Computed values

At the HSE06 level, AgNi<sub>3</sub> (Pm-3m, cubic) shows a calculated band gap E<sub>g</sub> of 0.00 eV.

According to r²SCAN, CoCrCaP<sub>2</sub> (I-4m2, tetragonal) has an elastic constant C<sub>11</sub> of 182 GPa, an elastic constant C<sub>12</sub> of 24.7 GPa, an elastic constant C<sub>13</sub> of 46.9 GPa, an elastic constant C<sub>33</sub> of 59.7 GPa, an elastic constant C<sub>44</sub> of 45.3 GPa and an elastic constant C<sub>66</sub> of 79.7 GPa.